Calculated properties

Calculations on GaH2P3O10·2H2O in P2/c with r2SCAN+rVV10 yield a hole mass (at 2° from the normal to the ab plane) of 4.1 m_e, a hole mass (along b) of 7.0 m_e and a hole mass (at 2° from a) of 11 m_e.
Calculations on Ba₂F₅O₂V in P-1 with r²SCAN yield a hole mass (at 9° from [11−1]) of 14 m_e.
With r²SCAN, we obtain for Li3PO4 in Pnma a hole mass (along b) of 5.2 m_e, a hole mass (along c) of 6.6 m_e and a hole mass (along a) of 13 m_e.
Calculations on InSiTe₃ in C2/m with r2SCAN+rVV10 yield a hole mass (at 3° from a) of 0.41 m_e, a hole mass (along b) of 0.45 m_e and a hole mass (at 3° from the normal to the ab plane) of 1.9 m_e.
With r2SCAN+rVV10, we obtain for C₉H₁₆N₃O₅P in P-1 a hole mass (at 18° from [101]) of 18 m_e and a hole mass (at 17° from [10−1]) of 24 m_e.
With r2SCAN+U, we obtain for Ni₄O₈Ra in R-3m a hole mass (in the ab plane) of 3.0 m_e and a hole mass (along c) of 26 m_e.
Calculations on CdMgS₂ in P-4m2 with r²SCAN yield a hole mass (in the ab plane) of 1.1 m_e and a hole mass (along c) of 1.4 m_e.
Calculations on AgLiS in Fddd with r²SCAN yield a hole mass (along a) of 0.24 m_e, a hole mass (along b) of 2.1 m_e and a hole mass (along c) of 4.1 m_e.
Calculations on C₁₂H₈AgF₆N₆P in P-1 with r2SCAN+rVV10 yield a hole mass (along b) of 0.55 m_e.
Calculations on C₂₀H₄₀CoN₄O₁₂ in P-1 with r2SCAN+rVV10 yield a hole mass (along c) of 16 m_e.
Calculations on Br₆Tl₂W in I4/m with r2SCAN+U+rVV10 yield a hole mass (in the ab plane) of 2.4 m_e and a hole mass (along c) of 1.4 m_e.
With r2SCAN+U, we obtain for AsCaHNiO₅ in P2₁2₁2₁ a hole mass (along a) of 0.96 m_e.